DFT results

compound; symmetry; system; functional; remark; result
La(CN₂)Cl; P2₁/m; -; r2SCAN; -; "Cl-site Vzz 2.30 ×10²¹ V/m²; ηQ(Cl) 0.88; magnitude of the Cl quadrupole coupling constant 4.55 MHz; highest pure quadrupole resonance frequency of chlorine 2.55 MHz"
BaSi6ON8; Imm2; C on O's site; r²SCAN with HSE06 band edges; -; "transition level ε(2+/+) measured from the VBM 1.18 eV; transition level ε(2+/+) measured down from the CBM 4.44 eV; transition level ε(+/0) measured from the VBM 2.36 eV; transition level ε(+/0) measured down from the CBM 3.26 eV; transition level ε(0/-) measured from the VBM 2.71 eV; transition level ε(0/-) measured down from the CBM 2.92 eV"
CaMg₃Ag₄; P4/mmm; -; r2SCAN; -; "unscreened plasma energy of the conduction electrons 7.01 eV; lowest plasmon excitation energy 8.01 eV; plasmonic figure of merit −ε′/ε″ at 633 nm 2.3; solar absorptance of an opaque sample 15 %; daylight transmission at 10 nm thickness 36 %; spectral width of the hyperbolic regime 0.00 eV"
K₂TlPbCl₆; P2₁/c; -; r²SCAN+rVV10; -; "first-neighbor distance r(Tl–Cl) 2.82 Å; first-neighbor distance r(Pb–Cl) 2.83 Å; first-neighbor distance r(K–Cl) 3.11 Å"
TiHf₂NbC₄; Pmm2; -; r²SCAN+SOC; -; mean density of states in a window of roughly ±0.2 eV centred on EF 0.219 states/eV per atom
HgInAsSe; R3m; Va_{Hg}; r²SCAN+rVV10 with HSE06 band edges; further charges may be stable; number of unpaired electrons (q = -1) 1
Ba₄Ni; Fdd2; -; PBEsol; -; mean density of states in a window of roughly ±0.2 eV centred on EF 0.867 states/eV per atom
LaHfSbO6; P312; -; PBEsol; -; εs 17.9
CaRuPdIn; F-43m; -; WC; -; "mean density of states in a window of roughly ±0.2 eV centred on EF 0.658 states/eV per atom; mean Fermi speed 3.946 10⁵ m/s"
platinum(001)/andalusite-structured Al₂SiO₅(001) stack; -; -; r²SCAN+rVV10; -; interface distance d_int 1.95 Å
Sr₆P₃N; R3̄; -; r²SCAN + SOC; "The undoped crystal's own electrons and holes change the coefficient by 10 μV/K or more up to 10¹⁸ per cm³ at 900 K, and the second set's often at heavier doping and lower temperature too. Those values hang on the gap, and on giving electrons and holes the same relaxation time. r2SCAN usually makes a gap too narrow; The holes are so heavy that they may hop rather than move in bands, which the calculation assumes"; intrinsic Seebeck coefficient at 900 K -641 μV/K
Sc₄PtC₂; Cmcm; -; r2SCAN; -; "D(EF) with spin-orbit interaction 0.58 per eV per atom; binding energy per atom relative to free atoms (SOC included) 5.96 eV atom⁻¹"
CaCo0.75Mg0.25Si2O6; C2/c; random alloy; r²SCAN+U; -; "ΔH_mix -0.1 meV/atom; interaction parameter of mixing Ω_mix -0.004 eV per shared site; density 3.63 g/cm³; relative volume deviation from Vegard's law 0.0 %"
MnCl₂; P4/nbm; -; HSE06; -; effective mass of electrons 0.76 m0
LaPdNiZn; R3m; -; LDA; -; calculated energy band gap 0.00 eV
La₂Ag₂O₂TeS; P4mm; -; r2SCAN; -; "DOS effective mass md* of the conduction band 0.36 m0; effective density of states in the conduction band at 300 K 5.5e+18 per cm³; spacing of the two lowest CBs 0.86 eV; hole eff. mass 0.60 m0; hole density-of-states effective mass 2.0 m0; effective density of states in the valence band at 300 K 7.3e+19 per cm³"